Simulation summary

Compound & Symmetry & Theory & Remark & Spin magnetic moment of Fe [Bohr magnetons] & lab value \\
\hline
terbium iron garnet (TbIG) & - & HSE06+D3 & 4f moments left out & 4.01 & - \\
Y$_3$Fe$_5$O$_{12}$ garnet & - & r²SCAN+D4 & - & 3.83 & ordered moment 3.75 μB (garnet, for Fe, octahedral (a) site, polarized neutron diffraction) \\
ErFeO3 & Pnma & BLYP & 4f moments left out & 3.03 & ordered moment 4.6 μB (orthorhombic perovskite, for Fe, neutron diffraction) \\
FeCr2O4 & Fd-3m & DFT-r2SCAN & - & 3.25 & - \\